AlNi2Si in P4/mmm by PBE → unit-cell volume 46.23 Å³, number of atoms in the cell 4
LiNaPb2BrCl5 in P1 by HSE06 → unit cell volume (10 atoms) 281.3 Å³, volume per atom 28.13 Å³
CNNb2 in P3m1 by PBEsol → cell volume 128.2 Å³, number of formula units Z 3
CuFeS2 (copper iron sulfide) in F-43m by r²SCAN → cell volume (64 atoms) 1156 Å³
Ag2Al3FeGa3 in P-62m by PBEsol → conventional cell volume (Z = 1) 139.4 Å³, volume per atom 15.49 Å³
Ba3Bi2Sb4 in C2/c by PBEsol → cell volume V (36 atoms) 1340 Å³, volume per atom 37.23 Å³
AlMoNiRu in P4mm by AM05 → unit-cell volume (4 atoms) 52.04 Å³, volume per atom 13.01 Å³
V2H (divanadium hydride) in P42/mmc by r²SCAN → unit cell volume 119.6 Å³, number of atoms in the cell 12, volume per atom 9.970 Å³
Ge3Pt6Si in Amm2 by r²SCAN → volume of the conventional unit cell 318.5 Å³, number of formula units Z 2
BaTiO3 (barium titanate) in P21/m by HSE06 → volume of the conventional unit cell 192.4 Å³, number of formula units Z 2, volume per atom 19.24 Å³
AlNbZn2 in P4/mmm by r²SCAN → unit cell volume (Z = 1) 60.17 Å³, volume per atom 15.04 Å³
PdTe5 in P2/m by PBEsol → volume of the conventional unit cell 166.0 Å³, number of atoms in the cell 6
C3LiN15Na8 in P4/mmm by r²SCAN → cell volume V 353.7 Å³, number of atoms in the cell 27
SrPd2Al in R-3m by r2SCAN+rVV10 → unit cell volume (hexagonal axes, Z = 3) 261.2 Å³
Pt3Ni2 in P-3m1 by vdW-DF2 → unit cell volume 82.49 Å³, number of formula units Z 1
HfO4Sn in C2/m by PBEsol → cell volume (Z = 4) 332.6 Å³
Ga2Ge3La3 in I4cm by r²SCAN → unit cell volume 785.6 Å³, number of formula units Z 4
NbW3 in Pm-3m by r²SCAN → volume of the conventional unit cell 67.14 Å³, number of atoms in the cell 4
Cl2NO in P-1 by r2SCAN+D3 → volume of the conventional unit cell 176.9 Å³, number of formula units Z 2
Ca3AsCl3 in Pm-3m by PET-MAD-S 1.6 (machine-learned potential) → unit cell volume 190.0 Å³, number of formula units Z 1
CN2V2W in P3m1 by PBE → unit-cell volume (6 atoms) 56.29 Å³
Pb3Se2Te3Zn2 in R3m by PET-OMat-S (machine-learned potential) → unit cell volume (hexagonal axes, 30 atoms) 1083 Å³
Li7N5Zr2 in R3m by r²SCAN → unit cell volume (hexagonal axes, Z = 3) 404.5 Å³
Bi3GaTe6 in C2/m by r2SCAN+rVV10 → unit cell volume 2766 Å³, number of atoms in the cell 80
IrNTi3 in Cmcm by r²SCAN → unit cell volume (20 atoms) 268.6 Å³
Ni2Ge (dinickel germanide) in P63/mmc by vdW-DF → cell volume 76.34 Å³, number of atoms in the cell 6
C2GaV in P63mc by PBEsol → cell volume V (Z = 2) 96.11 Å³
hexagonal Laves phase zirconium dialuminide by revPBE → volume of the conventional unit cell 216.0 Å³, number of atoms in the cell 12
NiRu3Si8 in Pm-3m by PBE → volume of the unit cell 176.7 Å³, number of atoms in the cell 12
Al7C3N3 in P63mc by PBEsol → cell volume V (Z = 2) 289.1 Å³, volume per atom 11.12 Å³
NaMgPO4 (sodium magnesium phosphate) in P21/c by r²SCAN → unit cell volume 345.2 Å³, number of formula units Z 4, volume per atom 12.33 Å³
AgF4 in R-3 by PBE → unit cell volume (hexagonal axes) 737.1 Å³, number of atoms in the cell 45